Formula & Space group & System & Method & Calculated fundamental gap including spin–orbit effects [eV] \\
\hline
YIr3Cu2 & P6/mmm & - & r²SCAN & 0.00 \\
Hf2V3W & R-3m & - & r²SCAN & 0.00 \\
HfTi4S8 & R-3m & - & r²SCAN & 0.00 \\
Ir2PdZn6 & P-31m & - & r²SCAN & 0.00 \\
Cs8(N3)7(OH) & Pmm2 & - & HSE & 4.85 \\
Sn5Te6 & R-3m & - & HSE & 0.00 \\
Y3Mg2AgAu2In & Amm2 & - & r²SCAN & 0.00 \\
Li4MnPu3Se8 & R-3m & - & r²SCAN & 0.00 \\
Pd7SbAs2 & I4/mmm & - & r²SCAN & 0.00 \\
Tl4Mg3SnF12 & Im-3m & - & HSE & 4.07 \\
Cs5UO6 & C2/m & - & r²SCAN & 0.00 \\
SrAuAs & P6_3/mmc & - & HSE & 0.00 \\
SrCa2LaPt & P4/mmm & - & r²SCAN & 0.00 \\
GeSe0.219S1.781 & I-42d & random alloy & HSE & 3.23 \\
K3Np2ZrS6 & C2/m & - & r2SCAN+rVV10 & 0.00 \\
Hf8C3P2N3 & P-3m1 & - & r²SCAN & 0.00 \\